{"formula": "pyrite-type magnesium peroxide", "case": "B dopant on an O site (BO), 6.25% B", "xc": "PBEsol+D3(BJ)", "net spin magnetization integrated over the cell [μB]": 1, "largest local spin magnetic moment μ_spin [μB]": 0.112}
{"formula": "ordered Hf0.75Zr0.25O2", "sg": "No. 2", "case": "n-type carriers", "xc": "HSE06 with spin–orbit coupling", "Seebeck coefficient at 900 K and a carrier concentration of 1e+18 cm⁻³ [μV K⁻¹]": -730, "Seebeck coefficient at 900 K and a carrier concentration of 1e+19 cm⁻³ [μV K⁻¹]": -532, "Seebeck coefficient at 900 K and a carrier concentration of 1e+20 cm⁻³ [μV K⁻¹]": -335, "Seebeck coefficient at 900 K and a carrier concentration of 1e+21 cm⁻³ [μV K⁻¹]": -154}
{"formula": "stibnite-type bismuth sulfide", "case": "+1.2% shear strain between [010] and [100]", "xc": "HSE06+D3", "min. optical phonon freq. at Γ (imag. as negative) [1/cm]": 14.26}
{"formula": "AlMgS7Y3", "sg": "No. 173", "case": "n-type carriers", "xc": "r²SCAN with spin–orbit coupling", "Seebeck coefficient at 600 K and a carrier concentration of 1e+18 cm⁻³ [μV K⁻¹]": -711, "Seebeck coefficient at 600 K and a carrier concentration of 1e+19 cm⁻³ [μV K⁻¹]": -512, "Seebeck coefficient at 600 K and a carrier concentration of 1e+20 cm⁻³ [μV K⁻¹]": -314, "Seebeck coefficient at 600 K and a carrier concentration of 1e+21 cm⁻³ [μV K⁻¹]": -117}
{"formula": "magnesium dodecahydro-closo-dodecaborate (MgB12H12)", "sg": "No. 9", "xc": "r²SCAN+rVV10 shifted to the HSE06 gap", "refractive index (589 nm, nearly ⊥ ab plane)": 1.89, "refractive index n at 3° from [100] (λ = 589 nm)": 1.93, "real part of the refractive index for E ∥ b at 589 nm": 1.94}
{"formula": "CaSe3Sr2", "sg": "No. 71", "xc": "r²SCAN and r²SCAN+rVV10", "ion-clamped dielectric constant": 4.85, "lattice contribution to the static dielectric constant": 5.94, "refractive index (RI)": 2.20, "refractive index anisotropy (Δn)": 0.002, "reflectivity below the band gap": 0.141, "optical polarizability [Å³ per formula unit]": 23.3}
{"formula": "ZrO2", "sg": "Pca21", "xc": "r²SCAN+rVV10", "formation energy [eV atom⁻¹]": -3.79, "measured": "ZrO2 (phase not stated): formation enthalpy -1080 kJ/mol, or -3.73 eV/atom (298 K)"}
{"formula": "CaN2Ti(211)", "sg": "No. 122", "xc": "r2SCAN", "remark": "may be polar", "surface energy γ [J/m2]": 1.83}
{"formula": "CaKO4RbSn", "sg": "No. 10", "xc": "PBEsol", "mean atomic volume [Å^3/atom]": 15.2}
{"formula": "Bi3K3S8Zr", "sg": "No. 166", "xc": "r²SCAN+rVV10", "shortest Zr–S distance [Å]": 2.60, "shortest Bi–S distance [Å]": 2.82, "shortest K–S distance [Å]": 3.14}
{"formula": "BF9Ge3", "sg": "No. 14", "xc": "r2SCAN", "r2SCAN-calculated gap in the absence of spin-orbit effects [eV]": 5.51}
{"formula": "amorphous 53.3ZnO-30.4ZrO2-8.7Ga2O3-7.6SnO2 (mol%)", "xc": "r²SCAN+rVV10", "remark": "a learned potential made the glass", "harmonic specific heat at 500 K [J/g·K]": 0.548, "harmonic specific heat at 600 K [J/g·K]": 0.565}